Simulation summary

r²SCAN with HSE06 band edges gives a H interstitial (H_i) in orthorhombic Sr2GeO4 [Fddd] (in the growth that favours it most) (remark: further charges may be stable) a formation energy with Fermi level in mid gap of 0.67 eV. r²SCAN+rVV10 with HSE06 band edges predicts that an In antisite on the Se site (InSe) in rhombohedral InScSe2 [R3m] (site 3a at 0 0 0.6, in the growth that favours it most) (remark: further charges may be stable) has a formation energy with Fermi level in mid gap of 1.82 eV. r²SCAN+rVV10 with HSE06 band edges gives Cd vacancy in Cu2CdGeTe4 [I-42m] (in the growth that favours it most) (remark: further charges may be stable) a formation energy with Fermi level in mid gap of 0.69 eV. r²SCAN+rVV10 with HSE06 band edges gives an In monovacancy (VIn) in monoclinic InSb2S4Cl [C2/m] (in the growth that favours it most) (remark: further charges may be stable) a formation energy with Fermi level in mid gap of 1.46 eV.